Computed values

## inverse spinel NiFe2O4 [Imma]
DFT-HSE06 results
volume of the unit cell: 289.5 Å³
number of formula units Z: 4

## Hf2Ti7C6 [P1]
DFT-r2SCAN results
volume of the unit cell (Z = 1): 191.6 Å³

## Pb5HgTe6 [C2/m]
PET-MAD-S 1.6 (machine-learned potential) results
volume of the unit cell: 817.8 Å³
number of atoms in the cell: 24
volume per atom: 34.07 Å³

## LaMgCd2 [Fm-3m]
DFT-r2SCAN results
volume of the unit cell (16 atoms): 408.8 Å³
volume per atom: 25.55 Å³

## Cs3SF [Pm-3m]
DFT-r2SCAN results
volume of the unit cell: 180.5 Å³
number of formula units Z: 1

## Ga3Al2AsSb4 [R3m]
DFT-r2SCAN results
volume of the unit cell (hexagonal axes): 837.3 Å³
number of atoms in the cell: 30

## scheelite-type strontium molybdate [I4_1/a]
PET-OMat-S (machine-learned potential) results
volume of the unit cell: 363.6 Å³
number of formula units Z: 4
volume per atom: 15.15 Å³

## In4Bi2Se9 [P-1]
r2SCAN+D3(BJ) results
volume of the unit cell: 401.3 Å³
number of formula units Z: 1